First-principles data

1. Ba₄Sb₂S [I4/mmm]: PET-MAD-S 1.6 (machine-learned potential) unit cell volume (14 atoms) 612.2 Å³
2. ZrTiN [Pmn2₁]: r2SCAN meta-GGA cell volume 85.20 Å³, number of formula units Z 2